| compound | space group | functional | remark | result |
|---|---|---|---|---|
| Al (aluminium) | Pa3̄ | LDA | - | cell volume (8 atoms) 131.4 Å³; volume per atom 16.43 Å³ |
| rubidium cesium ruthenium fluoride (Rb₂CsRuF₆) | Fm3̄m | SevenNet-l3i5 (machine-learned potential) | - | cell volume 880.3 Å³; number of formula units Z 4 |
| ordered Hf₀.₅Ti₀.₅O₂ | I4₁md | SevenNet-0 (machine-learned potential) | - | cell volume 281.4 Å³; number of atoms in the cell 24 |
| hafnium manganese silicide (Hf₂Mn₃Si) | P6₃/mmc | r2SCAN | - | cell volume 180.6 Å³; number of atoms in the cell 12 |
| CaMg₃Sn₂ intermetallic | C2/m | r2SCAN | - | cell volume 940.0 Å³; number of atoms in the cell 36; volume per atom 26.11 Å³ |
| Pb4SnSe5 | R-3m | r²SCAN+rVV10 | - | cell volume (hexagonal axes) 855.6 Å³; number of formula units Z 3 |
| magnesium zinc oxide (MgZn₄O₅) | Imm2 | rigid-ion Morse (force field) | - | cell volume 234.9 Å³; number of formula units Z 2 |
| zirconium tantalum silicide (ZrTa₃Si₂) | Fmm2 | PBEsol | - | cell volume (Z = 4) 395.3 Å³ |
| manganese aluminum carbide (Mn₂₂AlC₆) | Fm3̄m | r2SCAN | - | cell volume (Z = 4) 1228 Å³ |
| zincblende gallium(III) arsenide | F4̄3m | RPBE | - | cell volume 195.6 Å³; number of formula units Z 4 |
| strontium zinc germanide (Sr₂Zn₃Ge) | Fmmm | r2SCAN | - | cell volume (48 atoms) 1185 Å³; volume per atom 24.68 Å³ |
| 1T-HfSe2 | P-3m1 | rVV10 | - | cell volume 77.30 Å³; number of atoms in the cell 3 |
| MgSc4In2HfO12 | C2 | MACE-MPA-0+D3(BJ) (machine-learned potential) | - | cell volume (Z = 2) 566.3 Å³ |
| Ti₃Cu₅Al₂ intermetallic | P4/mmm | EAM (force field) | - | cell volume (Z = 1) 146.1 Å³ |
| Zn₂SnGeAs₄ | I4̄ | PBEsol | - | cell volume 378.7 Å³; number of formula units Z 2; volume per atom 23.67 Å³ |
| Ag₄Ni intermetallic | Fmmm | r2SCAN | - | cell volume (20 atoms) 316.6 Å³; volume per atom 15.83 Å³ |
| Sc₆As₄TeS | C2/m | r2SCAN | - | cell volume (24 atoms) 499.9 Å³; volume per atom 20.83 Å³ |
| Sc₂C (discandium carbide) | R3̄m | MACE-MPA-0 (machine-learned potential) | - | cell volume (hexagonal axes) 156.2 Å³; number of atoms in the cell 9 |
| Si₇C | P4̄m2 | CHGNet 0.3.0 (machine-learned potential) | doubtful: it relaxed to a cell whose proportions differ from the given one's by over 8% | cell volume (Z = 1) 134.2 Å³ |
| MgHgZn2Se4 | P-4m2 | HSE06 | - | cell volume 203.6 Å³; number of formula units Z 1 |
| CoAuSn₂ intermetallic | P3̄m1 | PBEsol | - | cell volume (4 atoms) 75.84 Å³ |
| mercury tin selenide (Hg₅Sn₃Se₈) | R3̄m | PBEsol | - | cell volume (hexagonal axes) 1142 Å³; number of atoms in the cell 48; volume per atom 23.79 Å³ |
| FeCo intermetallic | R3̄m | rMS-RPBEl | - | cell volume (hexagonal axes) 67.90 Å³; number of formula units Z 3 |
| Co₂PdPtNi₈ intermetallic | C2/m | EAM (force field) | - | cell volume 275.0 Å³; number of formula units Z 2 |